Computed values

According to r2SCAN, Tb₁₂Re₅C₁₅ in P6̄2m has a plasma frequency of 1.37 eV, a rms Fermi velocity of 2.05 ×10⁵ m/s, a resistivity times mean free path of 59.0 ×10⁻¹⁶ Ω m², a lowest plasma frequency of 1.37 eV, a highest plasma frequency of 1.38 eV and a resistivity times mean free path along best axis of 52.8 ×10⁻¹⁶ Ω m².
At the r2SCAN level, Sc₅CuGa₄ in P4/mmm shows a plasma frequency of 3.03 eV, a rms Fermi velocity of 3.20 ×10⁵ m/s, a resistivity times mean free path of 21.3 ×10⁻¹⁶ Ω m², a lowest plasma frequency of 2.29 eV, a highest plasma frequency of 3.34 eV and a resistivity times mean free path along best axis of 19.6 ×10⁻¹⁶ Ω m².